DFT results

With r2SCAN, we obtain for tetragonal Ga<sub>2</sub>Tc<sub>4</sub>Nb<sub>3</sub> (I4/mmm, No. 139) a total magnetic moment of 0.00 μB/formula unit. With HSE06+D3(BJ), we obtain for V4Se4Br3Cl (Cm) (remark: another spin order may be lower) a net magnetic moment of 8.00 μB per formula unit. With PBEsol, we obtain for TiV2SnS8 (P2/m) (remark: another spin order may be lower) a total magnetic moment of 1.85 μB/formula unit. Calculations on tetragonal Ni<sub>2</sub>Pt<sub>3</sub>Co<sub>2</sub>Mn (P4mm, No. 99) with r2SCAN (remark: another spin order may be lower) yield a total magnetic moment per formula unit of 10.09 μB.